Compound  Space group  Functional  Atomic volume [Å^3/atom]
Sc2Zr3N4  No. 164  PBEsol  12.8
BaRh2Si9  No. 15  r2SCAN  17.3